DFT results

## InNi₆Ta [P6̄m2]
SCAN+rVV10 results
unit cell volume (8 atoms): 95.91 Å³

## Au6Ga [R-3]
hybrid DFT (HSE06) results
unit cell volume (hexagonal axes, Z = 3): 366.4 Å³
volume per atom: 17.45 Å³